La3ONSe2 (space group C2/m) by r²SCAN -> calculated derivative of the band gap with respect to ln V 4.99 eV